First-principles data

When the Na2NiS2 (011) surface (#36) (spin-unpolarized) is calculated with r²SCAN+rVV10 (remark: may be polar), the E_surf is 0.72 J/m^2.

When UIBr2 (#63) is calculated with r²SCAN+rVV10, the U spin moment magnitude (with SOC) is 2.69 Bohr magnetons and the total ms (with SOC) is 2.90 μB per formula unit.